With r2SCAN meta-GGA, we obtain for the Y-Sc-Pt-In compound Y₂ScPt₂In₃ [No. 38] an incompressibility of 92 GPa.

With r2SCAN meta-GGA, we obtain for the Cu-Ga compound Cu₁₃Ga₂ [No. 12] an incompressibility of 155 GPa.

With r2SCAN meta-GGA, we obtain for MnPd14Sb [P4/mmm] an incompressibility of 175 GPa.

Calculations on the Sc-Zr-Ga compound ScZrGa [No. 69] with r2SCAN meta-GGA yield an incompressibility of 89 GPa.

With r2SCAN+rVV10, we obtain for BaAg₂SnSe₃S [No. 1] an incompressibility of 38 GPa.

With r2SCAN meta-GGA, we obtain for the silver cobalt sulfide AgCo₂S₄ [No. 227] an incompressibility of 111 GPa.

With r2SCAN meta-GGA, we obtain for the Mn-Rh-Pd compound Mn₂RhPd₉ [No. 123] an incompressibility of 174 GPa.

Calculations on the strontium rhodium oxide Sr₂RhO₃ [No. 71] with r2SCAN meta-GGA yield an incompressibility of 116 GPa.

With r2SCAN meta-GGA, we obtain for Y₄GeO₈ [No. 62] an incompressibility of 132 GPa.

With r2SCAN meta-GGA, we obtain for Sc2Sn3TeO12 [Cmmm] an incompressibility of 196 GPa.

Calculations on Er2Re3Co [P63/mmc] with r2SCAN meta-GGA yield an incompressibility of 184 GPa.

Calculations on the scandium manganese cobalt boride Sc₂MnCo₅B₂ [No. 127] with r2SCAN meta-GGA yield an incompressibility of 173 GPa.

With r2SCAN+rVV10, we obtain for the cadmium zinc telluride Cd₇ZnTe₈ [No. 216] an incompressibility of 44 GPa.

With SevenNet-l3i5 (machine-learned potential), we obtain for the Ni-Co-Ru compound Ni₂Co₅Ru₃ [No. 38] an incompressibility of 252 GPa.

With r2SCAN meta-GGA, we obtain for 6H-SiC [P63mc] an incompressibility of 228 GPa. Measurements on SiC (P63mc) find a bulk modulus of 218.4 GPa (6H, pressure derivative fixed at 4.19, XRD).

Calculations on the magnesium palladium arsenide Mg₅Pd₆As [No. 65] with r2SCAN meta-GGA yield an incompressibility of 110 GPa.